Computed values

DFT (r2SCAN) run on ScAl4 in Cmmm, no. 65 finished: ratio of the second-greatest to the greatest of the three principal plasma energies = 0.84, share of sunlight that a flat surface absorbs = 32 %, transmittance of daylight through a film 10 nm thick = 12 %, plasmonic quality −ε1/ε2 at 350 nm = 0.64, reflectance at 350 nm = 64 %, contrast of the reflectance between polarisations at 350 nm = 4 points